Calculated properties

Within HSEsol, WRuRhPt intermetallic (Pmmm, #47) is found to have a computed bandgap energy of 0.00 eV.

Within SCAN+rVV10, C6F6 (P21/c, #14) is found to have a computed bandgap energy of 3.61 eV. In the lab, C6F6 (fluorographene) shows an optical gap of 3.8 eV (298 K, sheets dispersed in acetone, band-to-band emission peak, photoluminescence).

Within HSE06, SrPtSeO6 (P312, #149) is found to have a computed bandgap energy of 4.04 eV.

Within HSE06, sodium uranium molybdenum oxide (Na4UMo4O16) (I41/a, #88) is found to have a computed bandgap energy of 3.02 eV.

Lu8FeGe3O20 (P1, #1) was studied in HSE06, where its computed bandgap energy equals 2.37 eV.

Within WC, BaTiP2S8 (P-3, #147) (+3% biaxial strain in the (0001) plane) is found to have a computed bandgap energy of 0.77 eV.

Cs20BiAs3S16F8 (Amm2, #38) was studied in HSEsol, where its computed bandgap energy equals 2.37 eV.

Within PBEsol, MgTiCdGa intermetallic (Pmmm, #47) (-1% biaxial strain in the (010) plane) is found to have a computed bandgap energy of 0.00 eV.